Cs2U3RuO12 (R-3m, rhombohedral)
functional: r²SCAN
in-plane (ab) hole effective mass: 2.7 m_0
mh* (∥ c): 33 m_0

LiCm(CO3)2 (C2/c, monoclinic)
functional: r²SCAN
m* of holes at 9° from the a-axis: 1.8 m_0
valence-band hole effective mass at an angle of 9° to the reciprocal axis c*: 3.0 m_0
effective hole mass parallel to b: 11 m_0

Ra2AsI (R-3m, rhombohedral)
functional: r2SCAN+rVV10
in-plane (ab) hole effective mass: 5.5 m_0
mh* (∥ c): 15 m_0

C30H28F4N12O6 (P-1, triclinic)
functional: r2SCAN+rVV10
hole mass 11° off [1−11]: 6.4 m_0
hole mass 22° off [11−1]: 7.7 m_0

C12H21NO (P21, monoclinic)
functional: r2SCAN+rVV10
hole effective mass along the a axis: 2.7 m_0
effective hole mass parallel to b: 8.2 m_0

MgGaVO4 (P41, tetragonal)
functional: r2SCAN+U
mh* (∥ c): 26 m_0

BaAl2S4 (Cccm, orthorhombic)
functional: r2SCAN+rVV10
effective hole mass parallel to b: 0.95 m_0
hole effective mass along the a axis: 1.7 m_0
mh* (∥ c): 1.9 m_0

ScRuSbO6 (P42nm, tetragonal)
functional: r²SCAN
in-plane (ab) hole effective mass: 18 m_0
mh* (∥ c): 7.4 m_0

C7H3CdNO4 (P21/c, monoclinic)
functional: r2SCAN+rVV10
effective hole mass parallel to b: 3.0 m_0
m* of holes at 8° from the a-axis: 6.5 m_0
valence-band hole effective mass at an angle of 8° to the reciprocal axis c*: 35 m_0

SrIn2Se4 (I422, tetragonal)
functional: r2SCAN+rVV10
in-plane (ab) hole effective mass: 0.69 m_0
mh* (∥ c): 1.7 m_0

Ca4MgNi3Si8O24 (C2)
functional: r2SCAN+U
effective hole mass parallel to b: 10 m_0
mh* (∥ c): 12 m_0
hole effective mass along a*: 24 m_0

Li4CoFeO6 (P1, triclinic)
functional: r2SCAN+U
hole mass 4° off [01−1]: 3.8 m_0
hole mass 14° off [101]: 14 m_0
hole mass 15° off [1−1−1]: 16 m_0

Ga2AlVO6 (C2/c)
functional: r2SCAN+U
valence-band hole effective mass at an angle of 3° to the reciprocal axis c*: 4.1 m_0
m* of holes at 3° from the a-axis: 8.6 m_0
effective hole mass parallel to b: 10 m_0

Ba2CuZn2P3 (P63/mmc)
functional: r²SCAN
in-plane (ab) hole effective mass: 0.30 m_0
mh* (∥ c): 4.8 m_0

Cs2CuBr7 (I4/mmm, tetragonal)
functional: r2SCAN+rVV10
in-plane (ab) hole effective mass: 1.1 m_0
mh* (∥ c): 14 m_0

RbBaVSe4 (P21/m, monoclinic)
functional: r2SCAN+rVV10
effective hole mass parallel to b: 0.48 m_0
hole effective mass along the a axis: 2.1 m_0